[PBE+U] monoclinic Ca8MnSi2O14 (C2) (remark: another spin order may be lower): total spin moment = 3.0 μB per formula unit
[HISS] CuFeSb (P4/nmm): total spin moment = 2.78 μB per formula unit
[r2SCAN+rVV10] Bi2TeSe2 (R3m): total spin moment = 0.00 μB per formula unit
[rev-vdW-DF2] tetragonal ZrGeTe (P4/nmm): total spin moment = 0.00 μB per formula unit
[DFT (PBEsol)] hexagonal InHf3N2 (P63/mmc): total spin moment = 0.00 μB per formula unit
[HISS] trigonal Cr4Mg2CAs (P-3m1) (remark: another spin order may be lower): total spin moment = 16.00 μB per formula unit
[DFT-LDA] tetragonal WCo3 (I4/mmm) (remark: other calculations of this phase find no net moment): total spin moment = 1.02 μB per formula unit
[r2SCANh] FeF3 (I-4): total spin moment = 0.00 μB per formula unit
[HSE06+D3] hexagonal Hg3Xe (P63/mmc): total spin moment = 0.00 μB per formula unit
[r2SCAN+U] cubic Li2CoCl4 (Fd-3m): total spin moment = 0.00 μB per formula unit
[r2SCAN meta-GGA] K3SrMgSbO6 (C2): total spin moment = 0.00 μB per formula unit
[r2SCAN+U+rVV10] monoclinic CsBiFeCl6 (C2): total spin moment = 4.00 μB per formula unit